BaCdBiP [No. 129] | r2SCAN+rVV10 | magnetic moment per formula unit: 0.00 μB
TaN<sub>2</sub> [No. 164] | r2SCAN | magnetic moment per formula unit: 0.00 μB
Li<sub>2</sub>Ho<sub>2</sub>Zn<sub>15</sub> [No. 166] | r2SCAN+rVV10 (remark: 4f moments left out) | magnetic moment per formula unit: 0.00 μB
Ba<sub>2</sub>Lu<sub>4</sub>Rh<sub>11</sub> [No. 164] | PBE | magnetic moment per formula unit: 0.00 μB
MgNb<sub>2</sub>O<sub>3</sub>N<sub>2</sub> [No. 63] | r2SCAN | magnetic moment per formula unit: 0.00 μB
ilmenite-type CuVO<sub>3</sub> [No. 148] | r2SCAN+rVV10 | magnetic moment per formula unit: 0.00 μB
FeAl [No. 221] | PBEsol (remark: other calculations of this phase find no net moment) | magnetic moment per formula unit: 0.72 μB
InVTe<sub>4</sub> [No. 187] | WC (remark: another spin order may be lower) | magnetic moment per formula unit: 1.38 μB
MnNiZn<sub>6</sub> [No. 225] | r2SCAN (remark: not the ground state) | magnetic moment per formula unit: 2.62 μB
Ru<sub>3</sub>Cu<sub>2</sub>Ag [No. 156] | LDA+SOC | magnetic moment per formula unit: 0.00 μB
CdFe2O(PO4)2 [Pnma] | r2SCAN+U | magnetic moment per formula unit: 0.00 μB
VMoB<sub>4</sub> [No. 191] | r2SCAN | magnetic moment per formula unit: 0.00 μB
GaP [Cm] | r2SCAN | magnetic moment per formula unit: 0.00 μB
BaCdO<sub>2</sub> [No. 122] | r2SCAN | magnetic moment per formula unit: 0.00 μB
Rb<sub>2</sub>CrH<sub>5</sub> [No. 123] | HSE06 (remark: not the ground state) | magnetic moment per formula unit: 3.00 μB
CuGaO<sub>2</sub> [No. 33] | r2SCAN+rVV10 | magnetic moment per formula unit: 0.00 μB
Cu<sub>3</sub>Co<sub>4</sub>O<sub>7</sub> [No. 156] | r2SCAN+U | magnetic moment per formula unit: 0.00 μB
HMnOBr [No. 36] | r2SCAN | magnetic moment per formula unit: 0.00 μB
Li2GeWO6 [R3] | r2SCAN+rVV10 | magnetic moment per formula unit: 0.00 μB
KZrS<sub>2</sub>F [No. 11] | r2SCAN | magnetic moment per formula unit: 0.00 μB
ThIr3B2 [P6/mmm] | PBEsol | magnetic moment per formula unit: 0.00 μB
Cu<sub>16</sub>In<sub>7</sub>RhO<sub>32</sub> [No. 5] | r2SCAN+U | magnetic moment per formula unit: 0.00 μB
NiTcI<sub>6</sub> [No. 84] | r2SCAN+rVV10 | magnetic moment per formula unit: 1.00 μB
Na4CuF5 [R-3m] | PBEsol | magnetic moment per formula unit: 0.00 μB
Zr<sub>2</sub>Co<sub>4</sub>Ga<sub>3</sub> [No. 64] | r2SCAN | magnetic moment per formula unit: 0.00 μB
Chevrel-phase NdMo<sub>6</sub>S<sub>8</sub> | r2SCAN+rVV10 (remark: 4f moments left out) | magnetic moment per formula unit: 0.00 μB
K<sub>2</sub>Be(CO<sub>3</sub>)<sub>2</sub> [No. 5] | r2SCAN | magnetic moment per formula unit: 0.00 μB
Hg<sub>3</sub>WF<sub>6</sub> [No. 162] | rev-vdW-DF2 | magnetic moment per formula unit: 0.29 μB
Ti<sub>2</sub>TaGe<sub>2</sub>C<sub>2</sub> [No. 166] | r2SCAN | magnetic moment per formula unit: 0.00 μB
Mg2MnWN4 [Pmma] | r2SCAN | magnetic moment per formula unit: 0.00 μB
Ca<sub>2</sub>BiAt [No. 194] | r2SCAN+rVV10 | magnetic moment per formula unit: 0.00 μB
Ca<sub>2</sub>Pt<sub>2</sub>CoNiP<sub>4</sub> [No. 21] | HSE06 (remark: another spin order may be lower) | magnetic moment per formula unit: 1.96 μB